[vdW-DF-cx] F [Cmce] (remark: doubtful: it relaxed to a cell whose proportions differ from the given one's by over 8%): computed smallest direct gap = 2.651 eV
[hybrid DFT (HSE06)] Sr2SSe [P4/mmm]: computed smallest direct gap = 3.262 eV
[TM] tetragonal Mg5S4Te [I-4m2]: computed smallest direct gap = 2.167 eV
[MS2] cubic lithium zirconium rhodium silicide (LiZrRhSi) [F-43m]: computed smallest direct gap = 2.011 eV
[hybrid DFT (HSE06)] orthorhombic yttrium molybdenum nitride (YMoN3) [Ama2], biaxially strained by +1.5% in the (010) plane, cell otherwise fixed: computed smallest direct gap = 2.224 eV
[hybrid DFT (HSE06)] Rb2O [R-3m]: computed smallest direct gap = 1.724 eV
[DFT (LDA)] monoclinic yttrium tin telluride (Y2SnTe4) [Cm], P = 2 GPa: computed smallest direct gap = 0.658 eV
[DFT (PBEsol)] Cs3TaO2S2 [Imm2], at 0.5 GPa: computed smallest direct gap = 3.110 eV